Sn₃As₂Te₂S₄ (space group R3̄m), holes / r2SCAN + spin-orbit coupling (remark: The undoped crystal's own electrons and holes change the coefficient by 10 μV/K or more up to 10¹⁸ per cm³ at 300 K, up to 10¹⁹ at 600 K and up to 10²⁰ at 900 K, and the second set's often at heavier doping and lower temperature too. Those values hang on the gap, and on giving electrons and holes the same relaxation time. r2SCAN usually makes a gap too narrow. HSE06 gives these bands a gap of 0.18 eV) / S (300 K, doping 1e+18 cm⁻³): 240 μV K⁻¹ / S (300 K, doping 1e+19 cm⁻³): 278 μV K⁻¹ / S (300 K, doping 1e+20 cm⁻³): 121 μV K⁻¹
SrPd8Cu4 (space group I4/mmm) / r²SCAN / V_zz(Cu): 2.06 ×10²¹ V/m² / Cu quadrupolar asymmetry parameter η_Q: 0.29 / magnitude of the Cu quadrupole coupling constant: 10.9 MHz / highest nuclear quadrupole resonance frequency of copper: 5.55 MHz
NiAs-type nickel monotelluride / r²SCAN / width of the energy range where the principal components of Re ε differ in sign: 0.00 eV / interband ε_2 averaged over 800–2500 nm: 48
Ga₂Te₅ (digallium pentatelluride) (space group I4/m) / r2SCAN + spin-orbit coupling (remark: The undoped crystal's own electrons and holes change the coefficient by 10 μV/K or more up to 10¹⁸ per cm³ at 900 K, and the second set's often at heavier doping and lower temperature too. Those values hang on the gap, and on giving electrons and holes the same relaxation time. r2SCAN usually makes a gap too narrow. HSE06 gives these bands a gap of 1.44 eV) / equilibrium electron-hole pair density of the undoped crystal at 600 K: 2.1e+15 per cm³ / equilibrium electron-hole pair density of the undoped crystal at 900 K: 1.8e+17 per cm³
C₈H₈Cl₃N₃O₄S₂ (space group P1̄) / r2SCAN + spin-orbit coupling / spin splitting of the valence band: 0.00 meV / spin-splitting parameter α of the valence band: 0.00 eV Å / conduction band spin-splitting energy: 0.00 meV / conduction band spin splitting parameter α_c: 0.00 eV Å
Rb₂SrSnS₄ (space group I4̄2m) / r2SCAN+D3(BJ) / calculated E_g (direct): 2.943 eV
RhPt₂Au (space group R3̄m) / r²SCAN / first-neighbor distance r(Rh–Pt): 2.73 angstrom / distance between nearest gold atoms: 2.79 angstrom
Tl2Cd2(SO4)3 (space group P213) / r²SCAN / first-neighbor distance r(S–O): 1.47 angstrom / first-neighbor distance r(Cd–O): 2.25 angstrom / first-neighbor distance r(Tl–O): 2.92 angstrom
MgMnO4 (space group C2221) / HSE / calculated minimum direct band gap: 1.58 eV
SrZn₂P₂ (space group P3̄m1), (101̄1) facet, top layer Zn, then P / r²SCAN / outward relaxation of surface Zn atoms relative to the slab center: -0.57 angstrom
YZnSbO (space group P4/nmm) / HSE / ion-clamped dielectric constant: 10.0 / refractive index (RI): 3.16 / optical birefringence: 0.491 / below-gap reflectance: 0.270 / optical polarizability: 14.0 Å³ per formula unit
chalcopyrite silver aluminum disulfide (space group I4̄2d), Al 2p3/2 / HSE / E_B referred to the valence-band maximum (VBM): 72.86 eV
Y7Cu3 (space group P63mc) / r²SCAN / formation energy: -0.12 eV per atom
C₆H₄N₂O₁₀Zn (space group C2/c) / r2SCAN+rVV10 / conduction-band effective mass: 25.00 m₀
Zn₂VO₄ (space group Imma), Cu_Zn defect (6-fold site), 1 of 8 replaced / BEEF-vdW / net magnetic moment of the simulation cell (spin only): 3.012 Bohr magnetons / largest single-site spin moment (m_max): 0.903 Bohr magnetons
TaVO₅ (space group Pnma) / derived from HSE06, and from the study of self-trapping (r2SCAN+rVV10, with the carrier's self-interaction removed), with any spin-orbit correction / calculated self-trapped electron level above the VBM (any SOC correction included in the gap): 2.47 eV
bertrandite (Be₄Si₂O₇(OH)₂) / r²SCAN (remark: signs depend on the cell's orientation) / electronic part of the linear electro-optic coefficient r33: 0.11 pm/V / electronic part of the linear electro-optic coefficient r23: 0.24 pm/V / electronic part of the linear electro-optic coefficient r13: 0.08 pm/V / electronic part of the linear electro-optic coefficient r42: 0.23 pm/V / electronic part of the linear electro-optic coefficient r51: 0.08 pm/V
GeTe₂ (germanium ditelluride) (space group P3̄m1) / r2SCAN+rVV10 / V/N: 27.1 Å³ per atom
Mg₄SnO₅ (space group R3̄m) / r2SCAN+rVV10 (remark: without spin-orbit coupling) / calculated band gap: 0.00 eV
Sr2La2O5 (space group C2/c), temperature: 300 / Boltzmann equation in r2SCAN / Tr(κ_L)/3 at room temperature from DFT (r2SCAN) and the Boltzmann transport equation: 3.03 W m⁻¹ K⁻¹ / smallest principal value of the lattice thermal conductivity tensor at room temperature from the Boltzmann transport equation with r²SCAN: 1.85 W m⁻¹ K⁻¹ / max-to-min anisotropy ratio of the phonon thermal conductivity at room temperature from r²SCAN BTE calculations: 2.58 / ⟨Γ/ω⟩ (phonon BTE, r2SCAN, 300 K): 4.11 % / wave-like tunneling fraction of the lattice thermal conductivity at room temperature from the Boltzmann transport equation with r2SCAN: 14.60 %
Mg₂IrZn (space group Cmcm) / r²SCAN / C44: 52.6 GPa / C55: 31.0 GPa / C66: 41.8 GPa
SrSnSiO5 (space group C2/c) / r²SCAN / main Raman peak position: 308 cm^-1 / percentage contribution of the strongest mode to the total integrated Raman intensity: 33 / Raman efficiency of the strongest peak: 59 ×10⁻⁹ per cm per sr / Raman scattering efficiency integrated over the whole spectrum: 180 ×10⁻⁹ per cm per sr / average high-frequency dielectric constant ε_∞: 3.22
ordered Hf₀.₅Zr₀.₅O₂ (space group P2₁), Hfᵢ defect / DD-RSH-CAM / trap level E_t − E_v (3+/4+): 4.16 eV / trap depth E_c − E_t (3+/4+): 2.57 eV / trap level E_t − E_v (0/1+): 4.96 eV / trap depth E_c − E_t (0/1+): 1.78 eV
Pd₉AuTe₂ (space group P4/mmm) / r²SCAN / palladium 4d occupation number per atom: 9.3 / DOS-weighted average of E − E_F over occupied Pd 4d states: -2.61 eV / gold 5d occupation number per atom: 9.7 / DOS-weighted average of E − E_F over occupied Au 5d states: -4.07 eV / tellurium 5s occupation number per atom: 1.8 / DOS-weighted average of E − E_F over occupied Te 5s states: -12.49 eV